Q: What does EAM (force field) give for TaW3 [Fm-3m, no. 225]?
A: The cell volume (16 atoms) is 260.4 Å³.

Task: estimate the r2SCAN meta-GGA result for Y2RuSnC [P4/mmm, no. 123].
Answer: cell volume 98.90 Å³ and number of atoms in the cell 5